Simulation summary

Calculations on a (110)-oriented Sr3Ga2P4 surface (C2/c, no. 15) (terminated by Sr over P, from the bulk band edges) with HSE06 yield a surface ionisation energy of 3.29 eV.